{"compound": "monoclinic Pt2Pd2Fe", "space_group": "C2/m", "method": "r2SCAN", "conventional cell volume (10 atoms) [Å³]": 146.7, "volume per atom [Å³]": 14.67}
{"compound": "B2 ScRh", "space_group": "Pm-3m", "method": "LDA", "conventional cell volume [Å³]": 31.50, "number of formula units Z": 1, "volume per atom [Å³]": 15.75}